First-principles data

Hf2MnCo in Fm-3m, cubic by r²SCAN → C11 309 GPa, C12 90.0 GPa, C44 73.9 GPa
BiInTa2O8 in P-1, triclinic by r²SCAN → calculated E_gap 3.61 eV
Sn6I5Cl7 in Pmn21, orthorhombic by rev-vdW-DF2 → atomic volume 30.8 Å³/atom
ZrFeP in Pnma, orthorhombic by r²SCAN → mean phonon frequency ⟨ω⟩ for Zr atoms 185 cm^-1, mean phonon frequency ⟨ω⟩ for Fe atoms 188 cm^-1, mean phonon frequency ⟨ω⟩ for P atoms 315 cm^-1
KCu2(SeO4)2(OH)2 in C2/m, monoclinic by r²SCAN → m*h,b 3.3 m_e, hole eff. mass (4° from c) 6.2 m_e
CuAlBr4 in I-4, tetragonal by GGA-PBEsol → min. optical phonon freq. at Γ (imag. as negative) 43.29 cm^-1, one-third of the trace of the high-frequency dielectric tensor 3.679, orientationally averaged refractive index in the long-wavelength limit 1.918, birefringence Δn (ne − no) 0.052
Cu2GeTe3 in Cc by GAM (remark: doubtful: it includes the strain energy of another functional's geometry) → enthalpy of formation 0.02 eV per atom [lab value: Cu2GeTe3 (phase not stated): formation enthalpy = -92 kJ/mol, or -0.159 eV/atom (298 K, EMF)]
Ce2FeO5 in Pnma, orthorhombic by r²SCAN+U → energy above the ground-state hull 53 meV atom⁻¹, ρ_calc 5.97 g/cm³